Simulation summary

Sn3Si2Ge (Imm2) (-1.5% biaxial strain in the (001) plane, other dimensions held) was studied in PBE0-1/3, where its lowest ω_opt(Γ) (< 0 if imaginary) equals 67.69 1/cm.

Within DFT-PBEsol, Li3TaS3Te (#160) is found to have a lowest ω_opt(Γ) (< 0 if imaginary) of 54.46 1/cm, an average ε_∞ of 3.493, a long-wavelength refractive index n_∞ averaged over polarisation directions of 1.869 and an optical anisotropy Δn (n_e − n_o) of 0.088.

Within PET-OMAD-S (machine-learned potential), CdHg2Zn2Se5 (#160) (+2.4% biaxial strain in the (0001) plane) is found to have a lowest ω_opt(Γ) (< 0 if imaginary) of 18.97 1/cm.

Within vdW-DF-cx, Sr2SCl2 (#166) is found to have a lowest ω_opt(Γ) (< 0 if imaginary) of 70.78 1/cm.

CdNbPt2 (#123) was studied in optB88-vdW, where its lowest ω_opt(Γ) (< 0 if imaginary) equals 83.71 1/cm.

Mg2STe (#156) was studied in DFT-r2SCAN, where its lowest ω_opt(Γ) (< 0 if imaginary) equals 32.42 1/cm.

LaMn2AlGaC (#99) was studied in SevenNet-0 (machine-learned potential), where its lowest ω_opt(Γ) (< 0 if imaginary) equals 93.63 1/cm.

IrClBr3 (Cc) was studied in rVV10 (remark: doubtful), where its lowest ω_opt(Γ) (< 0 if imaginary) equals 41.91 1/cm.